{"formula": "monoclinic Pr₂SiO₄Te", "xc": "r2SCAN", "elastic constant (C11) [GPa]": 112, "elastic constant (C12) [GPa]": 48.7, "elastic constant (C13) [GPa]": 55.0, "elastic constant (C22) [GPa]": 175, "elastic constant (C23) [GPa]": 63.4, "elastic constant (C33) [GPa]": 159}
{"formula": "cesium actinium iridium oxide Cs₂Ac₂IrO₇", "sg": "R3̄c", "case": "193Ir Mössbauer resonance", "xc": "r2SCAN", "isomer shift against Ir metal (Ir) [mm/s]": 0.96}
{"formula": "magnesium indium nitride Mg₆In₂N", "sg": "Fm3̄m", "xc": "rev-vdW-DF2", "volume [Å³/atom]": 19.2}
{"formula": "Sr2Pd3CuSb4", "sg": "P-4m2", "xc": "r2SCAN", "absorption of a small sphere in water (400 to 700 nm) [μm²/μm³]": 26, "absorption of a small sphere in water (700 to 1350 nm) [μm²/μm³]": 7.1}
{"formula": "Cs2SrBr2Cl2", "sg": "I4/mmm", "xc": "HSE06", "calculated least direct gap [eV]": 5.78, "calculated band gap with spin-orbit coupling [eV]": 5.62, "calculated least direct gap with spin-orbit coupling [eV]": 5.62}
{"formula": "silver mercury oxide Ag₂HgO₄", "sg": "I4₁/a", "xc": "r2SCAN", "calculated smallest direct gap [eV]": 0.964}
{"formula": "lithium magnesium bromide Li₂MgBr₄", "sg": "Cmmm", "case": "zinc-on-lithium substitution", "xc": "r²SCAN with HSE06 band edges", "unpaired electrons (charge +1)": 0.00, "unpaired electrons (charge 0)": 1, "unpaired electrons (charge -1)": 0.00}
{"formula": "nickel palladium germanide NiPdGe₂", "sg": "Pmc2₁", "xc": "r2SCAN", "absorption of a small sphere in water (400 to 700 nm) [μm²/μm³]": 14, "absorption of a small sphere in water (700 to 1350 nm) [μm²/μm³]": 5.4}